Simulation summary

We ran r2SCAN meta-GGA on monoclinic LiAlCl4 (P21/c) and found that its isochoric heat capacity CV at T = 50 K is 49.2 J/(mol K), its isochoric heat capacity CV at T = 100 K is 87.0 J/(mol K), its isochoric heat capacity CV at T = 200 K is 120.6 J/(mol K), its isochoric heat capacity CV at T = 298 K is 133.8 J/(mol K), its isochoric heat capacity CV at T = 600 K is 145.2 J/(mol K) and its isochoric heat capacity CV at T = 1000 K is 148.2 J/(mol K).
We ran r2SCAN meta-GGA on orthorhombic YPtGa (Pnma) and found that its isochoric heat capacity CV at T = 50 K is 30.6 J/(mol K), its isochoric heat capacity CV at T = 100 K is 56.1 J/(mol K), its isochoric heat capacity CV at T = 200 K is 69.3 J/(mol K), its isochoric heat capacity CV at T = 298 K is 72.3 J/(mol K), its isochoric heat capacity CV at T = 600 K is 74.1 J/(mol K) and its isochoric heat capacity CV at T = 1000 K is 74.7 J/(mol K).
We ran r2SCAN meta-GGA on Nd2Ru2O7 (Fd-3m) and found that its isochoric heat capacity CV at T = 50 K is 34 J/(mol K), its isochoric heat capacity CV at T = 100 K is 87 J/(mol K), its isochoric heat capacity CV at T = 200 K is 173 J/(mol K), its isochoric heat capacity CV at T = 298 K is 216 J/(mol K), its isochoric heat capacity CV at T = 600 K is 257 J/(mol K) and its isochoric heat capacity CV at T = 1000 K is 268 J/(mol K).
When orthorhombic CsK4I5 (Immm) is calculated with r²SCAN+rVV10, the isochoric heat capacity CV at T = 50 K is 173 J/(mol K), the isochoric heat capacity CV at T = 100 K is 225 J/(mol K), the isochoric heat capacity CV at T = 200 K is 243 J/(mol K), the isochoric heat capacity CV at T = 298 K is 246 J/(mol K), the isochoric heat capacity CV at T = 600 K is 249 J/(mol K) and the isochoric heat capacity CV at T = 1000 K is 249 J/(mol K).
When orthorhombic Mn5Co (Cmmm) is calculated with r2SCAN meta-GGA, the isochoric heat capacity CV at T = 50 K is 31.8 J/(mol K), the isochoric heat capacity CV at T = 100 K is 90.0 J/(mol K), the isochoric heat capacity CV at T = 200 K is 130.2 J/(mol K), the isochoric heat capacity CV at T = 298 K is 140.4 J/(mol K), the isochoric heat capacity CV at T = 600 K is 147.0 J/(mol K) and the isochoric heat capacity CV at T = 1000 K is 148.8 J/(mol K).
We ran r2SCAN meta-GGA on orthorhombic BaZn2Si2O7 (Cmcm) and found that its isochoric heat capacity CV at T = 50 K is 46 J/(mol K), its isochoric heat capacity CV at T = 100 K is 100 J/(mol K), its isochoric heat capacity CV at T = 200 K is 169 J/(mol K), its isochoric heat capacity CV at T = 298 K is 211 J/(mol K), its isochoric heat capacity CV at T = 600 K is 266 J/(mol K) and its isochoric heat capacity CV at T = 1000 K is 287 J/(mol K).
When tetragonal Nd2Be2SiO7 (P-421m) is calculated with r2SCAN meta-GGA, the isochoric heat capacity CV at T = 50 K is 23 J/(mol K), the isochoric heat capacity CV at T = 100 K is 68 J/(mol K), the isochoric heat capacity CV at T = 200 K is 148 J/(mol K), the isochoric heat capacity CV at T = 298 K is 199 J/(mol K), the isochoric heat capacity CV at T = 600 K is 264 J/(mol K) and the isochoric heat capacity CV at T = 1000 K is 286 J/(mol K).
When tetragonal RbLaSe4 (P4/nbm) is calculated with r²SCAN+rVV10, the isochoric heat capacity CV at T = 50 K is 72.6 J/(mol K), the isochoric heat capacity CV at T = 100 K is 116.4 J/(mol K), the isochoric heat capacity CV at T = 200 K is 139.2 J/(mol K), the isochoric heat capacity CV at T = 298 K is 144.6 J/(mol K), the isochoric heat capacity CV at T = 600 K is 148.2 J/(mol K) and the isochoric heat capacity CV at T = 1000 K is 149.4 J/(mol K).
When orthorhombic Mo2CoB2 (Immm) is calculated with r2SCAN meta-GGA, the isochoric heat capacity CV at T = 50 K is 7.5 J/(mol K), the isochoric heat capacity CV at T = 100 K is 37.0 J/(mol K), the isochoric heat capacity CV at T = 200 K is 76.0 J/(mol K), the isochoric heat capacity CV at T = 298 K is 96.0 J/(mol K), the isochoric heat capacity CV at T = 600 K is 116.0 J/(mol K) and the isochoric heat capacity CV at T = 1000 K is 121.5 J/(mol K).
When orthorhombic CaSc2S4 (Pnma) is calculated with r2SCAN meta-GGA, the isochoric heat capacity CV at T = 50 K is 28.0 J/(mol K), the isochoric heat capacity CV at T = 100 K is 86.1 J/(mol K), the isochoric heat capacity CV at T = 200 K is 141.4 J/(mol K), the isochoric heat capacity CV at T = 298 K is 158.2 J/(mol K), the isochoric heat capacity CV at T = 600 K is 170.1 J/(mol K) and the isochoric heat capacity CV at T = 1000 K is 172.9 J/(mol K).
We ran r2SCAN meta-GGA on orthorhombic AgTeO2(NO3) (Pbcn) and found that its isochoric heat capacity CV at T = 50 K is 48.0 J/(mol K), its isochoric heat capacity CV at T = 100 K is 84.8 J/(mol K), its isochoric heat capacity CV at T = 200 K is 120.0 J/(mol K), its isochoric heat capacity CV at T = 298 K is 141.6 J/(mol K), its isochoric heat capacity CV at T = 600 K is 175.2 J/(mol K) and its isochoric heat capacity CV at T = 1000 K is 188.8 J/(mol K).
We ran r²SCAN+rVV10 on monoclinic CaI2·2H2O (C2/m) and found that its isochoric heat capacity CV at T = 50 K is 63.9 J/(mol K), its isochoric heat capacity CV at T = 100 K is 99.0 J/(mol K), its isochoric heat capacity CV at T = 200 K is 137.7 J/(mol K), its isochoric heat capacity CV at T = 298 K is 154.8 J/(mol K), its isochoric heat capacity CV at T = 600 K is 174.6 J/(mol K) and its isochoric heat capacity CV at T = 1000 K is 188.1 J/(mol K).